We ran PBEsol on VZn2CdGa3 (C2/m, no. 12) and found that its volume is 16.4 Å³/atom.
When BaSrMgAs2 (Cmc21, no. 36) is calculated with r²SCAN and r²SCAN+rVV10, the largest Pockels coefficient is 2.15 pm/V, the largest n3r is 48.3 pm/V and the largest n3r over the permittivity along the field is 3.28 pm/V.
When NH4Li2Be2F7 (Pnma) is calculated with r²SCAN (remark: has imaginary modes), the most imaginary phonon frequency is -255 cm-1, the highest phonon frequency is 3465 cm-1 and the highest longitudinal phonon frequency at gamma is 3465 cm-1.
When Ga2NP (R3m, no. 160) (+1% uniaxial strain along [1-100]) is calculated with WC, the density of states within about 0.2 eV of the Fermi level is 0.077 states/eV per atom.
When Sc7O2N5 (C2/m, no. 12) is calculated with r²SCAN, from the optical spectrum, the plasma energy of the free electrons is 4.72 eV.
We ran r²SCAN on Y2W4Al3C3 (C2/c) and found that its field gradient Vzz (Y) is -2.97 ×10²¹ V/m² and its field gradient's asymmetry (Y) is 0.71.
When interstitial gallium in Sr3Ga2P4 (C2/c, no. 15) (in the growth that favours it most) is calculated with r²SCAN with HSE06 band edges (remark: further charges may be stable), the formation energy with Fermi level in mid gap is 2.01 eV.
When Mg3ZrRh4 (R-3m) is calculated with r²SCAN, the permittivity at 633 nm (ε1) is -3.8 and the permittivity at 633 nm (ε2) is 16.
We ran r²SCAN on MnPdSi (Pnma) and found that its shear modulus is 57 GPa.
We ran rVV10 on Zr4InSnN2 (P-6m2, no. 187) and found that its density of states within about 0.2 eV of the Fermi level is 0.469 states/eV per atom.
We ran r²SCAN on Sc4Pd3Ga (R-3m, no. 166) and found that its nearest neighbours (Sc–Pd) is 2.81 Å and its nearest neighbours (Sc–Ga) is 2.89 Å.
When MgGeSbAs (I212121, no. 24) (1 + 1 superlattice) is calculated with PET-MAD-S 1.6 (machine-learned potential), the energy of formation is -0.21 eV/atom.
We ran PBEsol on RbCdP (P-6m2, no. 187) and found that its lowest optical phonon at the zone centre (negative if imaginary) is 68.66 cm⁻¹.
We ran r²SCAN on Er4Rh7Ge6 (Im-3m, no. 229) and found that its unscreened plasma energy of free electrons is 2.85 eV, its lowest plasmon is 17.08 eV, its sunlight absorbed by an opaque piece is 48 %, its daylight through a 10 nm film is 19 % and its mean interband ε2 from 800 to 2500 nm is 24.
We ran PBEsol on Mn4SiC2As (P-6m2) (remark: not the ground state) and found that its elastic constant C44 is 102.8 GPa, its Poisson's ratio (Hill average) is 0.312, its longitudinal speed of sound in a polycrystal is 6.646 km/s, its transverse speed of sound in a polycrystal is 3.475 km/s and its elastic Debye temperature is 529.0 K.
We ran r²SCAN on TaPt2 (Cmcm) (at 300 K) and found that its median free path (heat carriers) is 10 nm, its median speed (heat carriers) is 2.0 km/s and its median lifetime (heat carriers) is 4.3 ps.
We ran r²SCAN on Ba2InGaO5 (Imma) and found that its electron Frohlich coupling is 1.72, its electron polaron binding is 90 meV, its electron polaron mass is 0.39 m_e and its mean longitudinal polar phonon is 51 meV.
When Mg2RuZn3 (R-3m, no. 166) is calculated with r²SCAN, the energy of formation is -0.24 eV/atom.
We ran r²SCAN on SmCuSb2 (P4/nmm, no. 129) and found that its resistivity times mean free path along worst axis is 78.9 ×10⁻¹⁶ Ω m².
We ran r²SCAN on FeNiZn (I4mm, no. 107) and found that its shear modulus is 73.9 GPa, its Young's modulus is 192 GPa, its Poisson ratio is 0.30, its density is 8.44 g/cm³, its hydrostatic bulk modulus is 158 GPa and its universal anisotropy index is 1.4.
When ZnAuF3 (P21/c) is calculated with r²SCAN, the calculated band gap is 0.00 eV.
When Sc2ZrN3 (I4/mmm, no. 139) is calculated with phonons alone in r²SCAN, at 300 K, the mean free path of electrons at 300 K in r2SCAN, with any correction for spin-orbit coupling is 13.6 nm and the phonon-limited resistivity at 300 K in r2SCAN, with any correction for spin-orbit coupling is 11.10 μΩ cm.
We ran r²SCAN+D3 on melt-quenched amorphous Si16As28Se56 (remark: a learned potential made the glass) and found that its calculated gap without tail states is 2.039 eV.
We ran r²SCAN on Lu3Ru (Pnma, no. 62) and found that its plasma frequency is 1.87 eV, its rms Fermi velocity is 2.57 ×10⁵ m/s, its resistivity times mean free path is 39.1 ×10⁻¹⁶ Ω m², its lowest plasma frequency is 1.61 eV, its highest plasma frequency is 2.23 eV and its resistivity times mean free path along best axis is 28.8 ×10⁻¹⁶ Ω m².